Co3Ga (Fm-3m) | LAK | unit-cell volume: 195.7 Å³ | number of formula units Z: 4